Simulation summary

- UNaRbBr6 [P-31c]: r2SCAN+U magnitude of the Na quadrupole coupling constant 0.168 MHz, max. NQR freq. (Na) 0.084 MHz, principal EFG component V_zz at the Br site 9.40 ×10²¹ V/m², Br-site field-gradient asymmetry parameter 0.43, magnitude of the Br quadrupole coupling constant 70.2 MHz, max. NQR freq. (Br) 36.1 MHz
- KIn4I5 [I4/m]: r2SCAN+rVV10 magnitude of the In quadrupole coupling constant 10.1 MHz, max. NQR freq. (In) 1.67 MHz
- MnCr2F8 [I-42m]: r2SCAN+U magnitude of the Cr quadrupole coupling constant 5.25 MHz, max. NQR freq. (Cr) 2.75 MHz
- GaInHf6 [P4/mmm]: r²SCAN magnitude of the Ga quadrupole coupling constant 2.46 MHz, max. NQR freq. (Ga) 1.23 MHz
- Al2PdLa [Cmcm]: r²SCAN magnitude of the Pd quadrupole coupling constant 50.7 MHz, max. NQR freq. (Pd) 13.4 MHz, principal EFG component V_zz at the Al site 2.14 ×10²¹ V/m², Al-site field-gradient asymmetry parameter 0.22, magnitude of the Al quadrupole coupling constant 7.58 MHz, max. NQR freq. (Al) 2.25 MHz
- NaRbTeBr6 [P312]: r2SCAN+rVV10 magnitude of the Br quadrupole coupling constant 291 MHz, max. NQR freq. (Br) 146 MHz
- RhNiSrAs2 [I-4m2]: r²SCAN magnitude of the As quadrupole coupling constant 29.9 MHz, max. NQR freq. (As) 15.0 MHz
- Zn3RbF9 [P6/mmm]: r²SCAN magnitude of the Zn quadrupole coupling constant 4.59 MHz, max. NQR freq. (Zn) 1.36 MHz
- CrAg2NaBr6 [R3]: r2SCAN+U+rVV10 magnitude of the Cr quadrupole coupling constant 0.177 MHz, max. NQR freq. (Cr) 0.088 MHz
- Pb2VO8Se2Cl [P21]: r²SCAN magnitude of the Cl quadrupole coupling constant 3.48 MHz, max. NQR freq. (Cl) 1.75 MHz
- Ni2ThGe2 [I4/mmm]: r²SCAN magnitude of the Ni quadrupole coupling constant 2.35 MHz, max. NQR freq. (Ni) 1.18 MHz, principal EFG component V_zz at the Ge site 8.30 ×10²¹ V/m², Ge-site field-gradient asymmetry parameter 0.00, magnitude of the Ge quadrupole coupling constant 39.3 MHz, max. NQR freq. (Ge) 6.56 MHz
- Sr2Zn4AlGe3 [P-4m2]: r²SCAN magnitude of the Al quadrupole coupling constant 12.5 MHz, max. NQR freq. (Al) 3.75 MHz
- PuBaK2O6 [P21/c]: r²SCAN magnitude of the Ba quadrupole coupling constant 23.5 MHz, max. NQR freq. (Ba) 12.7 MHz
- Ca2Co2B2P4O16(OH)2·4H2O [P-1]: r2SCAN+U magnitude of the Co quadrupole coupling constant 87.8 MHz, max. NQR freq. (Co) 17.4 MHz, principal EFG component V_zz at the B site -0.36 ×10²¹ V/m², B-site field-gradient asymmetry parameter 0.60, magnitude of the B quadrupole coupling constant 0.353 MHz, max. NQR freq. (B) 0.187 MHz
- MgCoCrS4 [Imma]: r²SCAN magnitude of the Co quadrupole coupling constant 14.0 MHz, max. NQR freq. (Co) 2.95 MHz, principal EFG component V_zz at the Cr site -1.62 ×10²¹ V/m², Cr-site field-gradient asymmetry parameter 0.95, magnitude of the Cr quadrupole coupling constant 5.87 MHz, max. NQR freq. (Cr) 3.34 MHz
- CsSrCdF6 [Imma]: r²SCAN magnitude of the Sr quadrupole coupling constant 63.3 MHz, max. NQR freq. (Sr) 10.5 MHz, principal EFG component V_zz at the Cd site -6.60 ×10²¹ V/m², Cd-site field-gradient asymmetry parameter 0.34